We ran r²SCAN+rVV10 on ordered Sn0.5Ge0.5S in Cm, No. 8 and found that its crystal density is 4.61 g/cm^3, its E_compound − E_competing phases is 32 meV atom⁻¹ and its cohesive energy is 3.80 eV per atom.

When NbNdO4 in C2/c, No. 15 is calculated with r²SCAN, the crystal density is 6.22 g/cm^3 and the E_compound − E_competing phases is -93 meV atom⁻¹.

We ran r²SCAN on Pt2PdTh in Cmcm, No. 63 and found that its crystal density is 16.18 g/cm^3, its cohesive energy is 6.47 eV per atom and its DOS(EF) is 0.21 per eV per atom.

When ordered Cs0.5K0.5VF3 in P63/mmc, No. 194 is calculated with r²SCAN+U, the crystal density is 4.06 g/cm^3.

When NiMgRb2Cl6 in P-3m1, No. 164 is calculated with r²SCAN+rVV10, the crystal density is 3.13 g/cm^3, the E_compound − E_competing phases is 2 meV atom⁻¹ and the cohesive energy is 3.60 eV per atom.

We ran GGA-PBEsol on fcc Al and found that its crystal density is 2.768 g/cm^3, its average nearest-neighbor distance ⟨dNN⟩ is 2.839 Å, its a is 4.015 Å and its mean distance between the aluminum site and the 12 closest atoms is 2.839 Å. When it is measured, the density is 2.7 g/cm³ (cubic, 293 K) and a = 4.05 Å.

When NiPO4 in C2/c, No. 15 is calculated with r²SCAN, the crystal density is 4.28 g/cm^3, the cohesive energy is 5.00 eV per atom and the DOS(EF) is 0.08 per eV per atom.

When VCr2O6 in Fdd2, No. 43 is calculated with r²SCAN+U, the crystal density is 4.78 g/cm^3, the E_compound − E_competing phases is 33 meV atom⁻¹ and the DOS(EF) is 0.17 per eV per atom.

We ran r²SCAN on K2RbAsO4 in I-42m, No. 121 and found that its crystal density is 3.27 g/cm^3, its E_compound − E_competing phases is 36 meV atom⁻¹ and its cohesive energy is 3.92 eV per atom.

We ran r²SCAN on Zn2LuLa in P4/mmm, No. 123 and found that its crystal density is 7.87 g/cm^3, its E_compound − E_competing phases is 16 meV atom⁻¹, its cohesive energy is 3.14 eV per atom and its DOS(EF) is 0.82 per eV per atom.

We ran r²SCAN on LuTi3B4O12 in R32, No. 155 and found that its crystal density is 4.50 g/cm^3, its E_compound − E_competing phases is 49 meV atom⁻¹ and its cohesive energy is 6.81 eV per atom.

When AgWO3(OH)·H2O in P21, No. 4 is calculated with r²SCAN+rVV10, the crystal density is 6.05 g/cm^3 and the E_compound − E_competing phases is 24 meV atom⁻¹.